Q: What does HSE06 + SOC give for MgS/GaAs0.6875P0.3125 on GaAs0.6875P0.3125(110)?
A: The hole barrier from the first layer into the second is -2.540 eV, the calculated first layer's gap is 4.548 eV and the calculated second layer's gap is 1.717 eV.